| formula | space group | method | calculated self-trapped electron level above the VBM (any SOC correction included in the gap) [eV] |
|---|---|---|---|
| Bi₃Sb₃F₂₂ | P1 | derived from HSE06, and from the study of self-trapping (r2SCAN+rVV10, with the carrier's self-interaction removed), with any spin-orbit correction | 1.44 |
| MgZrO₃ | R3c | derived from HSE06, and from the study of self-trapping (r2SCAN, with the carrier's self-interaction removed), with any spin-orbit correction | 5.12 |
| CaWO4 | I41/a | derived from HSE06, and from the study of self-trapping (r2SCAN, with the carrier's self-interaction removed), with any spin-orbit correction | 3.92 |
| wolframite-type ZnMoO₄ | - | derived from HSE06, and from the study of self-trapping (r2SCAN, with the carrier's self-interaction removed), with any spin-orbit correction | 3.17 |